DFT results

When Ta4C3N (P6_3/mmc) is calculated with r2SCAN, the unit cell volume (Z = 2) is 177.8 Å³.

When CuO (P4_2/m) is calculated with r2SCAN, the volume of the conventional unit cell (16 atoms) is 159.7 Å³.

When Ga3NAs2 (P3m1) is calculated with PET-OMat-S (machine-learned potential), the unit cell volume is 117.5 Å³ and the number of atoms in the cell is 6.

We ran r2SCAN+U on NiBO3 (R-3) and found that its conventional cell volume (hexagonal axes, Z = 6) is 250.2 Å³.

When hcp Pd is calculated with PBE, the unit cell volume (2 atoms) is 30.73 Å³.

We ran EAM (force field) on hcp Pt (P6_3/mmc) and found that its unit cell volume is 30.48 Å³ and its number of atoms in the cell is 2.

When TiF2Br2 (Cmmm) is calculated with optB88-vdW, the unit cell volume is 243.6 Å³, the number of formula units Z is 2 and the volume per atom is 24.36 Å³.

When Zr3Si3N8 (R-3m) is calculated with SevenNet-0 (machine-learned potential), the cell volume (hexagonal axes, 42 atoms) is 466.0 Å³ and the volume per atom is 11.10 Å³.

When Mg4MnCd3S4Te4 (Cm) is calculated with PBEsol, the cell volume V is 887.2 Å³, the number of formula units Z is 2 and the volume per atom is 27.72 Å³.

When ZnAl2O4 spinel is calculated with r2SCAN, the volume of the unit cell (56 atoms) is 527.5 Å³.

When ErP (P63/mmc) is calculated with PBEsol, the cell volume is 89.18 Å³ and the number of formula units Z is 2.

We ran r2SCAN+rVV10 on ScNbC2 (R-3m) and found that its unit-cell volume (hexagonal axes) is 140.5 Å³ and its number of atoms in the cell is 12.